Simulation summary

Compound & Space group & Functional & Result \\
\hline
Cu$_{3}$SiO$_{4}$ & I$\bar{4}$2m & r²SCAN & unit-cell volume 175.7 Å³; number of atoms in the cell 16 \\
TcCuF$_{7}$ & C2/c & r²SCAN & conventional cell volume 546.5 Å³; number of atoms in the cell 36 \\
RbScW2O8 & P2/c & r2SCAN+rVV10 & cell volume 325.2 Å³; number of formula units Z 2; volume per atom 13.55 Å³ \\
BiSb$_{3}$S$_{4}$Te$_{2}$ & Cm & HSE06+D3(BJ) & cell volume V (Z = 2) 514.4 Å³ \\